Calculated properties

monoclinic ZrTi$_{5}$C$_{6}$ (C2/m) by r2SCAN → total magnetic moment 0.00 μB per formula unit
β-PtO$_{2}$ by r2SCANh → total magnetic moment 0.00 μB per formula unit